Simulation summary

When B10 La2 Rh1 (Pbam, no. 55) is calculated with r²SCAN, the unit cell volume (26 atoms) is 281.8 Å³.